Calculated properties

Boltzmann equation in r2SCAN+U run on Sr2WO5 (P212121), temperature: 300 finished: mean lattice thermal conductivity in r2SCAN+U at 300 K = 1.09 W/(m K), lattice thermal conductivity in its worst direction at 300 K by the Boltzmann equation in r2SCAN+U = 0.85 W/(m K), ratio of the best direction's lattice thermal conductivity to the worst's at 300 K by the Boltzmann equation in r2SCAN+U = 1.73, mean width of the phonons, as a share of their frequency, in r2SCAN+U at 300 K = 6.7 %, share of the lattice thermal conductivity that is tunnelling between modes at 300 K by the Boltzmann equation in r2SCAN+U = 54.78 %
r²SCAN run on Sr2ScSbO6 (C2/m, monoclinic) finished: static dielectric constant = 19.8 [experiment: Sr2ScSbO6 (tetragonal): static permittivity = 12.5 (at 1 MHz)]
r²SCAN run on MgZrTi2C (P4/mmm, tetragonal) finished: wavelength (dip in reflectance) = 530 nm, reflectance (dip in reflectance) = 47 %
r2SCAN+rVV10 run on Nb(100) on top of GeSe(100) finished: shortest distance across = 2.48 Å, interface dipole = -0.04 eV
PET-OMat-S (machine-learned potential) run on Ga3AlBN5 (R3m, rhombohedral) finished: lowest optical phonon at the zone centre (negative if imaginary) = 91.31 cm⁻¹
r2SCAN+U run on ScVSbO6 (C2/c, monoclinic) finished: Curie temperature = 12 K, mean field temperature = 21 K, Curie Weiss temperature = 21 K, magnon bandwidth = 21 meV, spin wave stiffness = 22 meV Å², exchange stiffness = 0.08 pJ/m
r²SCAN run on Ca2Ag5Al4 (Fmmm, orthorhombic) finished: field gradient Vzz (Ca) = 1.84 ×10²¹ V/m², field gradient's asymmetry (Ca) = 0.02, quadrupole coupling size (Ca) = 1.82 MHz, highest NQR line (Ca) = 0.390 MHz, field gradient Vzz (Al) = -2.33 ×10²¹ V/m², field gradient's asymmetry (Al) = 0.26
MS2 run on LaZr2Ir2 (I4/mmm, tetragonal), 1 GPa finished: density of states within about 0.2 eV of the Fermi level = 0.739 states/eV per atom
r2SCAN+rVV10 run on CoAuSb6 (C2/m, monoclinic) finished: plasma frequency = 3.17 eV, rms Fermi velocity = 4.30 ×10⁵ m/s, resistivity times mean free path = 23.1 ×10⁻¹⁶ Ω m², lowest plasma frequency = 2.98 eV, highest plasma frequency = 3.39 eV, resistivity times mean free path along best axis = 20.3 ×10⁻¹⁶ Ω m²
LDA (VWN) run on delafossite PdCoO2 (R-3m, rhombohedral) finished: density of states within about 0.2 eV of the Fermi level = 0.188 states/eV per atom, mean Fermi velocity = 4.633 10⁵ m/s
r²SCAN run on zinc aluminate spinel (Fd-3m, cubic), (110)-oriented surface, top layer a half-occupied layer of Al, then O, from the bulk band edges finished: surface electron affinity = 1.85 eV
r2SCAN + SOC run on Sr3Mo2N6 (Imm2, orthorhombic), hole transport (remark: The undoped crystal's own electrons and holes change the coefficient by 10 μV/K or more up to 10¹⁸ per cm³ at 900 K, and the second set's often at heavier doping and lower temperature too. Those values hang on the gap, and on giving electrons and holes the same relaxation time. r2SCAN usually makes a gap too narrow. HSE06 gives these bands a gap of 2.00 eV) finished: highest power factor over relaxation time (300 K) = 12 ×10¹⁰ W/(m K² s), highest power factor over relaxation time (600 K) = 22 ×10¹⁰ W/(m K² s), highest power factor over relaxation time (900 K) = 31 ×10¹⁰ W/(m K² s)